{"formula": "In3Ga2B2Bi7", "sg": "R3m", "xc": "r2SCAN+SOC", "cell volume V (hexagonal axes) [Å³]": 1338, "number of atoms in the cell": 42}
{"formula": "Hf2BSe MAX phase", "xc": "r²SCAN", "cell volume V (Z = 2) [Å³]": 135.1, "volume per atom [Å³]": 16.89}
{"formula": "NiIrGe", "sg": "P4/nmm", "xc": "PBEsol", "cell volume V [Å³]": 78.33, "number of formula units Z": 2}
{"formula": "TlFr4Br5", "sg": "I4", "xc": "r2SCAN+rVV10", "cell volume V (Z = 2) [Å³]": 939.8}
{"formula": "B2 CdAg", "xc": "r²SCAN", "cell volume V (2 atoms) [Å³]": 37.56, "volume per atom [Å³]": 18.78}
{"formula": "LaZn3Al", "sg": "I4mm", "xc": "SCAN+rVV10", "cell volume V (Z = 2) [Å³]": 192.4}
{"formula": "VKBr2F4", "sg": "C2/m", "xc": "r2SCAN+rVV10", "cell volume V [Å³]": 313.8, "number of atoms in the cell": 16}
{"formula": "AlNiNO", "sg": "P4/nmm", "xc": "PET-OMAD-S (machine-learned potential)", "cell volume V (8 atoms) [Å³]": 82.81, "volume per atom [Å³]": 10.35}
{"formula": "SnGeO4", "sg": "P2", "xc": "SevenNet-0 (machine-learned potential)", "cell volume V [Å³]": 306.3, "number of formula units Z": 3}
{"formula": "Al3Co2Nb", "sg": "P4/mmm", "xc": "LDA", "cell volume V (Z = 1) [Å³]": 75.93}
{"formula": "CuPdPt2Mg4", "sg": "R-3m", "xc": "HSE06", "cell volume V (hexagonal axes, Z = 3) [Å³]": 375.5, "volume per atom [Å³]": 15.65}
{"formula": "alpha-pentatantalum trisilicide", "sg": "I4/mcm", "xc": "r2SCAN+rVV10", "cell volume V (Z = 4) [Å³]": 502.1}
{"formula": "RuBC", "sg": "P21/m", "xc": "PBEsol", "cell volume V [Å³]": 104.7, "number of formula units Z": 4}
{"formula": "Zr8Hg4N7", "sg": "P-3m1", "xc": "r²SCAN", "cell volume V (19 atoms) [Å³]": 280.2}
{"formula": "AgPb2", "sg": "I4/mcm", "xc": "r²SCAN", "cell volume V (Z = 4) [Å³]": 312.8}
{"formula": "pentaniobium trisilicide (Nb5Si3)", "sg": "P63/mcm", "xc": "PBE", "cell volume V (Z = 2) [Å³]": 262.8, "volume per atom [Å³]": 16.42}